r²SCAN run on TlBaTiNbO₆ [R3m, no. 160] finished: mean atomic volume = 13.5 Å^3/atom
PBEsol run on Mn₂Co₄Pd [R3m, no. 160] finished: net spin moment = 0.96 Bohr magnetons per atom
HSE06 run on YScBi₂O₈ [P2, no. 3] finished: highest zone-center phonon frequency of the computed cell = 689.8 cm^-1, ΔE_mix vs. P2/c YBiO₄ and P2/c ScBiO₄ = 19.27 meV/atom
r2SCAN+rVV10 run on RhO2 [P-3m1] (remark: the magnetic order is undecided) finished: net spin moment = 0.00 Bohr magnetons per atom
SevenNet-l3i5 (machine-learned potential) run on LuZrSbO₆ [P312, no. 149] finished: mean atomic volume = 13.2 Å^3/atom
a hydrogen-like model (on r2SCAN's band mass) run on Pb3ZrTi2O9 [Pmm2], In on Ti's site (remark: a hydrogen-like estimate) finished: acceptor ionization energy ΔE_A from the valence band edge = 0.00 eV, depth ΔE of the deepest defect level from the closer of E_c and E_v = 0.00 eV
r²SCAN run on Ca2InF7 [P21/c] finished: number of electrons in occupied 5s states per In atom = 0.4, In 5s-band center vs. VBM (occupied states) = -4.10 eV, number of electrons in occupied 5p states per In atom = 0.5, In 5p-band center vs. VBM (occupied states) = -2.56 eV, number of electrons in occupied 2p states per F atom = 5.7, F 2p-band center vs. VBM (occupied states) = -1.37 eV
r²SCAN run on UAu₂ [P6/mmm, no. 191] (remark: not the ground state; doubtful: it relaxed to a cell whose proportions differ from the given one's by over 8%) finished: lowest ω_opt(Γ) (< 0 if imaginary) = 66.65 cm^-1
r²SCAN run on Y₄Rh₃Ga₁₆ [P4/mmm, no. 123] finished: imaginary part of the dielectric constant due to interband transitions at 0.5 eV = 36, imaginary part of the dielectric constant due to interband transitions at 0.75 eV = 28, imaginary part of the dielectric constant due to interband transitions at 1 eV = 32, imaginary part of the dielectric constant due to interband transitions at 1.25 eV = 35, imaginary part of the dielectric constant due to interband transitions at 1.5 eV = 35, imaginary part of the dielectric constant due to interband transitions at 2 eV = 29
r²SCAN run on GaAs, Cu hopping between interstitial positions, zinc-blende, charge state +1 finished: energy barrier for migration in three dimensions = 0.22 eV
r²SCAN run on CaInN [P4/nmm, no. 129], (110) slab finished: surface energy σ = 0.48 J/m²
r2SCAN+rVV10 with HSE06 band edges run on YCuTe₂ [P3m1, no. 156], Zr(Y) center finished: ZPL energy for hole capture by the 0 charge state = 0.68 eV, relaxation energy E_rel (hole capture, initial charge 0) = 0.13 eV, mean phonon energy of the q → q + 1 hole-capture transition with q = 0 = 16 meV, lower limit of the Huang-Rhys parameter for hole capture at q = 0 = 8.2, classical barrier for nonradiative hole capture in charge state 0 = 0.56 eV, emission peak energy for radiative hole capture in charge state 0 = 0.55 eV